Simulation summary

LDA predicts that MnGa (Cmcm) (remark: another spin order may be lower) has a magnetic moment of 2.60 μB per formula unit.